Simulation summary

hexagonal YPd2Al [P6_3/mmc] / PBEsol+DMFT / Sommerfeld coefficient γ: 4.896 mJ/(mol K²)
trigonal RhPt6Ag3 [P3m1] / PBEsol+DMFT / Sommerfeld coefficient γ: 31.30 mJ/(mol K²)
orthorhombic Ni5Al2In [Cmmm] / PBEsol+DMFT / Sommerfeld coefficient γ: 13.608 mJ/(mol K²)
orthorhombic YCo [Cmcm] / PBEsol+DMFT / Sommerfeld coefficient γ: 6.370 mJ/(mol K²)